TaNbN2 (P-3m1); SevenNet-0 (machine-learned potential); unit cell volume 87.90 Å³; number of atoms in the cell 8
Zn4Se3Te (P3m1); SevenNet-0 (machine-learned potential); conventional cell volume 200.7 Å³; number of formula units Z 1
Cs2ZrO3 (Cmcm); r2SCAN; unit-cell volume 522.5 Å³; number of formula units Z 4; volume per atom 21.77 Å³
Hf2Ti2VN5 (Imm2); PBEsol; unit-cell volume (20 atoms) 201.5 Å³; volume per atom 10.08 Å³
NaSr2AcTeSe3 (Pm); HSE06; cell volume V (8 atoms) 256.7 Å³
GeSi3 (P3m1); r2SCAN; unit cell volume 83.27 Å³; number of atoms in the cell 4; volume per atom 20.82 Å³
HfSnPt2S8 (P2/m); rev-vdW-DF2; volume of the conventional unit cell 246.9 Å³; number of formula units Z 1
GeTiO4 (P21/c); r2SCAN; volume of the conventional unit cell (12 atoms) 118.4 Å³; volume per atom 9.864 Å³
HfZr3Si8 (Pm); PBEsol; volume of the conventional unit cell 194.4 Å³; number of formula units Z 1
Sr2MnO2Cl2 (I4/mmm); rVV10; unit cell volume 257.2 Å³; number of atoms in the cell 14
Mn4ZnSSeTe3 (Cm); HSE06 (remark: not the ground state); cell volume (Z = 2) 570.2 Å³
CaSrZr2O6 (P4/mmm); MACE-MPA-0+D3(BJ) (machine-learned potential); conventional cell volume 143.6 Å³; number of formula units Z 1
C (R-3); PBE+D3; volume of the conventional unit cell (hexagonal axes, 24 atoms) 134.6 Å³
Pt3CoGe2Si2 (Pm); PET-OMat-S (machine-learned potential); unit cell volume 121.0 Å³; number of formula units Z 1
Ta2MnFe3 (R-3m); r2SCAN; cell volume V (hexagonal axes, 18 atoms) 241.7 Å³
YCu6O8 (Fm-3m); r2SCAN+U; volume of the unit cell 792.0 Å³; number of atoms in the cell 60